Computed values

Within PET-OMat-S (machine-learned potential), orthorhombic platinum nickel silicide PtNiSi2 (space group Pmn21, #31) is found to have a unit cell volume (Z = 2) of 110.6 Å³.

orthorhombic calcium sulfide CaS3 (space group Aea2, #41) was studied in HSE, where its conventional cell volume equals 362.0 Å³ and its number of formula units Z equals 4.

tetragonal praseodymium copper antimonide PrCuSb2 (space group P4/nmm, #129) was studied in r²SCAN, where its cell volume V equals 194.7 Å³, its number of atoms in the cell equals 8 and its volume per atom equals 24.34 Å³.

trigonal scandium indium gallium nitride ScInGaN3 (space group P3m1, #156) was studied in GGA-PBE, where its unit cell volume (Z = 1) equals 69.41 Å³ and its volume per atom equals 11.57 Å³.

Within rMS-RPBEl, MgZr2Sn (space group P4/mmm) is found to have a unit cell volume (Z = 1) of 87.26 Å³.

tetragonal ZrIr2SiGe (space group I4mm, #107) was studied in GGA-PBEsol, where its cell volume V (30 atoms) equals 474.9 Å³.

Within r²SCAN+D4, orthorhombic GeSiAsH (space group Pnma, #62) is found to have a volume of the unit cell (16 atoms) of 313.0 Å³.

Within r²SCAN, LaNi5 (space group F-43m) is found to have a volume of the conventional unit cell of 335.5 Å³, a number of atoms in the cell of 24 and a volume per atom of 13.98 Å³.

rhombohedral tantalum vanadium nitride TaV2N3 (space group R32, #155) was studied in LDA, where its unit cell volume (hexagonal axes, Z = 3) equals 162.0 Å³.

L21 ZrPd2Sn was studied in r²SCAN, where its unit cell volume (Z = 4) equals 286.6 Å³.

cubic ordered MgZn0.25Cd0.75In (space group P-43m, #215) was studied in GGA-PBEsol, where its volume of the unit cell (12 atoms) equals 284.8 Å³.

monoclinic calcium uranium nitride Ca3UN4 (space group P2/c, #13) was studied in r²SCAN, where its cell volume equals 237.1 Å³ and its number of formula units Z equals 2.